{"compound": "Sr3Mg4Ag4", "space_group": "Immm, orthorhombic", "method": "DFT-r2SCAN", "average QTAIM atomic volume of Sr [Å³]": 21.6, "average QTAIM atomic volume of Mg [Å³]": 11.6, "average QTAIM atomic volume of Ag [Å³]": 44.9}